Calculated properties

Rh2AsSb in P21/c | PET-OMat-S (machine-learned potential) | cell volume: 279.7 Å³ | number of formula units Z: 4
Cu2SnTh in P6_3/mmc, no. 194 | r²SCAN | unit cell volume: 159.4 Å³ | number of atoms in the cell: 8 | volume per atom: 19.93 Å³
Cr3Ge2V3 in R32, no. 155 | MACE-MPA-0 (machine-learned potential) | volume of the conventional unit cell (hexagonal axes, 24 atoms): 303.7 Å³
wurtzite InAs in P63mc | PET-OMat-S+D3(BJ) (machine-learned potential) | unit-cell volume (4 atoms): 114.4 Å³
As5Cu5Y2 in I4/mmm, no. 139 | PBE | unit cell volume: 410.6 Å³ | number of formula units Z: 2
AsBeRb in P6_3/mmc, no. 194 | mBEEF | volume of the unit cell (6 atoms): 147.7 Å³
Cu2ZrP2 in P-3m1 | PET-OMAD-S (machine-learned potential) | volume of the conventional unit cell (Z = 1): 75.07 Å³
Co6Mn3SbZn2 in P-3m1, no. 164 | PET-OMat-S (machine-learned potential) | conventional cell volume (Z = 1): 144.9 Å³
alpha-ThSi2-type lanthanum disilicide | PBE | unit cell volume: 260.9 Å³ | number of formula units Z: 4 | volume per atom: 21.74 Å³
Br8InK3Tl4 in R-3m, no. 166 | r2SCAN+rVV10 | cell volume V (hexagonal axes, Z = 3): 1707 Å³
Ga2Ru in Fddd, no. 70 | optB86b-vdW | cell volume V: 340.6 Å³ | number of formula units Z: 8
CsCl-type RuSi in Pm-3m | r²SCAN | unit cell volume: 24.81 Å³ | number of formula units Z: 1
AgRhP2S6 in P-31c | r2SCAN+rVV10 | unit-cell volume (Z = 2): 402.8 Å³
CGePb2 in P6_3mc, no. 186 | PBE | cell volume V (Z = 2): 205.7 Å³
Ca2CoPt3 in C2/m | HSE06 | unit-cell volume (12 atoms): 220.1 Å³ | volume per atom: 18.35 Å³
CsK3 in P4/mmm | PBE | unit-cell volume (4 atoms): 336.1 Å³
Na6CSe in R-3m | PBEsol | volume of the unit cell (hexagonal axes): 643.1 Å³ | number of formula units Z: 3
Al6SSe5 in P3m1, no. 156 | MACE-MPA-0+D3(BJ) (machine-learned potential) | unit cell volume: 292.1 Å³ | number of formula units Z: 1
ordered Mg0.4Cd0.6Se0.2Te0.8 in R3m, no. 160 | PBEsol | conventional cell volume (hexagonal axes): 976.4 Å³ | number of atoms in the cell: 30
AgCa2Mg in Cmmm, no. 65 | PET-OMAD-S (machine-learned potential) | unit-cell volume: 216.0 Å³ | number of formula units Z: 2
thiogallate-type cadmium aluminum selenide | PBEsol | unit cell volume (Z = 2): 353.5 Å³
AgCl3Fr in Pm-3m, no. 221 | r2SCAN+rVV10 | unit cell volume (5 atoms): 135.2 Å³
2H-silver | PBEsol | unit cell volume (2 atoms): 33.39 Å³
SnCdSeTe in P4mm | HSE06 | volume of the unit cell (4 atoms): 113.1 Å³
HgMg2Se3 in Imm2, no. 44 | PBEsol | cell volume (12 atoms): 324.4 Å³ | volume per atom: 27.03 Å³
Na3As-type sodium antimonide | PBEsol | unit cell volume: 231.8 Å³ | number of formula units Z: 2
MoRe2S3Se2Te in Cm, no. 8 | r2SCAN+rVV10 | volume of the unit cell (Z = 2): 367.3 Å³
NiP2V in P6_3/mmc, no. 194 | r2SCAN+rVV10 | unit cell volume: 101.9 Å³ | number of formula units Z: 2
CMn3Sn in Pm-3m, no. 221 | r²SCAN | volume of the unit cell (Z = 1): 68.50 Å³ | volume per atom: 13.70 Å³
CdCu2S4Si in Pc, no. 7 | PET-OMat-S (machine-learned potential) | volume of the unit cell (Z = 2): 313.4 Å³
YRu2Si2 in I4/mmm | PBEsol | volume of the conventional unit cell: 162.6 Å³ | number of formula units Z: 2
NbV5Ga2 in P-4m2 | PBE | volume of the conventional unit cell (Z = 1): 115.5 Å³